| compound | space group | case | theory | remark | result |
|---|---|---|---|---|---|
| Si3Sn | No. 160 | on the lattice of GeSi3 | PBEsol | - | density of states within about 0.2 eV of the Fermi level 0.088 states/eV per atom |
| beta-AlCo | - | - | r2SCAN | - | density of states within about 0.2 eV of the Fermi level 0.358 states/eV per atom; mean Fermi velocity 3.263 10⁵ m/s; Drude plasma energy (mean over directions) 3.828 eV; resistivity times mean free path, ρλ (mean over directions) 19.40 10⁻¹⁶ Ω m² |
| L10 AuCu | No. 123 | (1 1 0)-oriented surface, 6.2 Å film | PBE | doubtful | density of states within about 0.2 eV of the Fermi level 0.385 states/eV per atom |
| B2 AlRu | No. 221 | - | r2SCAN | - | density of states within about 0.2 eV of the Fermi level 0.758 states/eV per atom; mean Fermi velocity 5.805 10⁵ m/s; Drude plasma energy (mean over directions) 7.984 eV; resistivity times mean free path, ρλ (mean over directions) 5.621 10⁻¹⁶ Ω m² |